Mg4In4Ga (space group I4/mmm) by r2SCAN → absorption of a small sphere in water (400 to 700 nm) 4.2 μm²/μm³, absorption of a small sphere in water (700 to 1350 nm) 1.6 μm²/μm³
Ca2Pt4CuP3 (space group P-4m2) by r2SCAN → absorption of a small sphere in water (400 to 700 nm) 20 μm²/μm³, absorption of a small sphere in water (700 to 1350 nm) 8.0 μm²/μm³
Zr3Ni4Si2 (space group P-62m) by r2SCAN → absorption of a small sphere in water (400 to 700 nm) 13 μm²/μm³, absorption of a small sphere in water (700 to 1350 nm) 4.3 μm²/μm³
La2CoAuC (space group P4/mmm) by r2SCAN → absorption of a small sphere in water (400 to 700 nm) 24 μm²/μm³, absorption of a small sphere in water (700 to 1350 nm) 7.1 μm²/μm³
Mg2Al3Ge (space group R-3m) by r2SCAN → absorption of a small sphere in water (400 to 700 nm) 6.2 μm²/μm³, absorption of a small sphere in water (700 to 1350 nm) 1.8 μm²/μm³
Y3PN5 (space group I4/mcm) by r2SCAN → absorption of a small sphere in water (400 to 700 nm) 3.8 μm²/μm³, absorption of a small sphere in water (700 to 1350 nm) 19 μm²/μm³
Sr2Pd6BP (space group R-3m) by r2SCAN → absorption of a small sphere in water (400 to 700 nm) 22 μm²/μm³, absorption of a small sphere in water (700 to 1350 nm) 9.5 μm²/μm³
ZrZn11 (space group I4_1/amd) by r2SCAN → absorption of a small sphere in water (400 to 700 nm) 7.2 μm²/μm³, absorption of a small sphere in water (700 to 1350 nm) 3.6 μm²/μm³
CaLaY2Ru (space group P4/mmm) by r2SCAN → absorption of a small sphere in water (400 to 700 nm) 18 μm²/μm³, absorption of a small sphere in water (700 to 1350 nm) 6.3 μm²/μm³
VW5Ir6 (space group Immm) by r2SCAN → absorption of a small sphere in water (400 to 700 nm) 8.3 μm²/μm³, absorption of a small sphere in water (700 to 1350 nm) 4.8 μm²/μm³
Sr2Al3Si4 (space group Cmce) by r2SCAN → absorption of a small sphere in water (400 to 700 nm) 11 μm²/μm³, absorption of a small sphere in water (700 to 1350 nm) 3.6 μm²/μm³
Hf2MnIr (space group Fm-3m) by r2SCAN → absorption of a small sphere in water (400 to 700 nm) 8.7 μm²/μm³, absorption of a small sphere in water (700 to 1350 nm) 3.4 μm²/μm³
beta-ThSi2 by r2SCAN → absorption of a small sphere in water (400 to 700 nm) 14 μm²/μm³, absorption of a small sphere in water (700 to 1350 nm) 3.8 μm²/μm³
Sn (space group I4_1/amd) by r2SCAN → absorption of a small sphere in water (400 to 700 nm) 4.8 μm²/μm³, absorption of a small sphere in water (700 to 1350 nm) 1.2 μm²/μm³
Sc2IrGe2 (space group C2/m) by r2SCAN → absorption of a small sphere in water (400 to 700 nm) 13 μm²/μm³, absorption of a small sphere in water (700 to 1350 nm) 5.7 μm²/μm³
Nb2PTe2 (space group R-3m) by r²SCAN+rVV10 → absorption of a small sphere in water (400 to 700 nm) 11 μm²/μm³, absorption of a small sphere in water (700 to 1350 nm) 5.5 μm²/μm³
La4PNS2 (space group P2/m) by r2SCAN → absorption of a small sphere in water (400 to 700 nm) 7.9 μm²/μm³, absorption of a small sphere in water (700 to 1350 nm) 26 μm²/μm³
HoRu2P2 (space group I4/mmm) by r2SCAN → absorption of a small sphere in water (400 to 700 nm) 16 μm²/μm³, absorption of a small sphere in water (700 to 1350 nm) 5.8 μm²/μm³
ZrRh (space group Pnma) by r2SCAN → absorption of a small sphere in water (400 to 700 nm) 11 μm²/μm³, absorption of a small sphere in water (700 to 1350 nm) 4.9 μm²/μm³
HfNb2Mo (space group Immm) by r2SCAN → absorption of a small sphere in water (400 to 700 nm) 12 μm²/μm³, absorption of a small sphere in water (700 to 1350 nm) 4.6 μm²/μm³
CaAu4Zn2Al (space group R-3m) by r2SCAN → absorption of a small sphere in water (400 to 700 nm) 14 μm²/μm³, absorption of a small sphere in water (700 to 1350 nm) 2.8 μm²/μm³
Zr4NbAu3 (space group P4/mmm) by r2SCAN → absorption of a small sphere in water (400 to 700 nm) 20 μm²/μm³, absorption of a small sphere in water (700 to 1350 nm) 4.9 μm²/μm³
Sr3Pt7Ga2 (space group R-3m) by r2SCAN → absorption of a small sphere in water (400 to 700 nm) 19 μm²/μm³, absorption of a small sphere in water (700 to 1350 nm) 4.5 μm²/μm³
BaSn2Sb2 (space group R-3m) by r²SCAN+rVV10 → absorption of a small sphere in water (400 to 700 nm) 7.1 μm²/μm³, absorption of a small sphere in water (700 to 1350 nm) 2.1 μm²/μm³